Computed values

* Y2ZnRhO6 (P2_1/c, No. 14): PBEsol+U maximum polar LO phonon wavenumber 636 cm-1
* Ga5As3Se3 (Pmm2), interstitial Se, in the growth that favours it most: r2SCAN+rVV10 with HSE06 band edges (remark: further charges may be stable) E_f(q = 0, E_F = E_VBM) 1.86 eV, E_f(q = -1, E_F = E_VBM) 4.04 eV, E_f(q = -2, E_F = E_VBM) 5.11 eV